DFT results

Sr4Zn3Ge (Pmm2), (001) surface; DFT-r2SCAN (remark: on the second side of (001), next to Sr and Zn); r2SCAN N2(g) dissociative chemisorption barrier: 0.45 eV; N2 dissociated-state energy with the fragments next to each other (r2SCAN meta-GGA): -1.64 eV